Computed values

spinel MgO₄Rh₂; r²SCAN; frequency of the most intense Raman mode 473 cm^-1; integrated intensity of the strongest Raman line as a percentage of the total 45; Raman efficiency of the strongest peak 650 ×10⁻⁹ per cm per sr; sum of the scattering efficiencies of all Raman lines 1500 ×10⁻⁹ per cm per sr; average high-frequency dielectric constant ε∞ 6.06
N₃PSi in P2₁, monoclinic; r²SCAN; frequency of the most intense Raman mode 240 cm^-1; integrated intensity of the strongest Raman line as a percentage of the total 41; Raman efficiency of the strongest peak 100 ×10⁻⁹ per cm per sr; sum of the scattering efficiencies of all Raman lines 240 ×10⁻⁹ per cm per sr; average high-frequency dielectric constant ε∞ 3.94
BaBi₂O₆ in P3̄1m, trigonal; r²SCAN; frequency of the most intense Raman mode 574 cm^-1; integrated intensity of the strongest Raman line as a percentage of the total 76; Raman efficiency of the strongest peak 830 ×10⁻⁹ per cm per sr; sum of the scattering efficiencies of all Raman lines 1100 ×10⁻⁹ per cm per sr; average high-frequency dielectric constant ε∞ 3.97
Ca₂Ge₇O₁₆ in P4̄b2, tetragonal; r²SCAN; frequency of the most intense Raman mode 438 cm^-1; integrated intensity of the strongest Raman line as a percentage of the total 23; Raman efficiency of the strongest peak 74 ×10⁻⁹ per cm per sr; sum of the scattering efficiencies of all Raman lines 320 ×10⁻⁹ per cm per sr; average high-frequency dielectric constant ε∞ 3.30
PbCl2-type CaF₂; r²SCAN; frequency of the most intense Raman mode 246 cm^-1; integrated intensity of the strongest Raman line as a percentage of the total 17; Raman efficiency of the strongest peak 5.7 ×10⁻⁹ per cm per sr; sum of the scattering efficiencies of all Raman lines 34 ×10⁻⁹ per cm per sr; average high-frequency dielectric constant ε∞ 2.33 [experiment: CaF2 (fluorite, Fm-3m): electronic permittivity = 2.047 (80 K)]
Ba₃Mg₂O₁₂SrTe₂ in R3m, rhombohedral; r²SCAN; frequency of the most intense Raman mode 746 cm^-1; integrated intensity of the strongest Raman line as a percentage of the total 29; Raman efficiency of the strongest peak 100 ×10⁻⁹ per cm per sr; sum of the scattering efficiencies of all Raman lines 350 ×10⁻⁹ per cm per sr; average high-frequency dielectric constant ε∞ 3.68
PdRuSb₂Ti₂ in I4̄2d, tetragonal; r²SCAN; frequency of the most intense Raman mode 211 cm^-1; integrated intensity of the strongest Raman line as a percentage of the total 30; Raman efficiency of the strongest peak 5100 ×10⁻⁹ per cm per sr; sum of the scattering efficiencies of all Raman lines 17000 ×10⁻⁹ per cm per sr; average high-frequency dielectric constant ε∞ 19.21
Ga₂Y in P6/mmm, hexagonal; r²SCAN; frequency of the most intense Raman mode 275 cm^-1
BCu₂InSe₄ in I4̄, tetragonal; r²SCAN; frequency of the most intense Raman mode 191 cm^-1; integrated intensity of the strongest Raman line as a percentage of the total 47; Raman efficiency of the strongest peak 8900 ×10⁻⁹ per cm per sr; sum of the scattering efficiencies of all Raman lines 19000 ×10⁻⁹ per cm per sr; average high-frequency dielectric constant ε∞ 9.33
AsBeGeP in I2₁2₁2₁, orthorhombic; r²SCAN; frequency of the most intense Raman mode 244 cm^-1; integrated intensity of the strongest Raman line as a percentage of the total 23; Raman efficiency of the strongest peak 4100 ×10⁻⁹ per cm per sr; sum of the scattering efficiencies of all Raman lines 18000 ×10⁻⁹ per cm per sr; average high-frequency dielectric constant ε∞ 10.34
Ba₂Cu₂F₂SSe in P4mm, tetragonal; r²SCAN; frequency of the most intense Raman mode 97 cm^-1; integrated intensity of the strongest Raman line as a percentage of the total 50; Raman efficiency of the strongest peak 660 ×10⁻⁹ per cm per sr; sum of the scattering efficiencies of all Raman lines 1300 ×10⁻⁹ per cm per sr; average high-frequency dielectric constant ε∞ 5.25
Cs₂Pt₃Se₄ in Fmmm, orthorhombic; r²SCAN+rVV10 and r²SCAN; frequency of the most intense Raman mode 239 cm^-1; integrated intensity of the strongest Raman line as a percentage of the total 30; Raman efficiency of the strongest peak 1100 ×10⁻⁹ per cm per sr; sum of the scattering efficiencies of all Raman lines 3800 ×10⁻⁹ per cm per sr; average high-frequency dielectric constant ε∞ 6.56
AgAlSTe in I2₁2₁2₁, orthorhombic; r²SCAN+rVV10 and r²SCAN; frequency of the most intense Raman mode 255 cm^-1; integrated intensity of the strongest Raman line as a percentage of the total 36; Raman efficiency of the strongest peak 970 ×10⁻⁹ per cm per sr; sum of the scattering efficiencies of all Raman lines 2700 ×10⁻⁹ per cm per sr; average high-frequency dielectric constant ε∞ 6.53
orthorhombic Se₂Si in Ibam, orthorhombic; r²SCAN+rVV10 and r²SCAN; frequency of the most intense Raman mode 244 cm^-1; integrated intensity of the strongest Raman line as a percentage of the total 52; Raman efficiency of the strongest peak 1800 ×10⁻⁹ per cm per sr; sum of the scattering efficiencies of all Raman lines 3400 ×10⁻⁹ per cm per sr; average high-frequency dielectric constant ε∞ 4.82
GdAg2In in Fm-3m; r²SCAN; frequency of the most intense Raman mode 87 cm^-1
CuGa₅S₈ in P4̄2m, tetragonal; r²SCAN; frequency of the most intense Raman mode 392 cm^-1; integrated intensity of the strongest Raman line as a percentage of the total 24; Raman efficiency of the strongest peak 1300 ×10⁻⁹ per cm per sr; sum of the scattering efficiencies of all Raman lines 5400 ×10⁻⁹ per cm per sr; average high-frequency dielectric constant ε∞ 6.15
AlPS₂Se₂ in P222, orthorhombic; r²SCAN+rVV10 and r²SCAN; frequency of the most intense Raman mode 241 cm^-1; integrated intensity of the strongest Raman line as a percentage of the total 30; Raman efficiency of the strongest peak 820 ×10⁻⁹ per cm per sr; sum of the scattering efficiencies of all Raman lines 2700 ×10⁻⁹ per cm per sr; average high-frequency dielectric constant ε∞ 4.28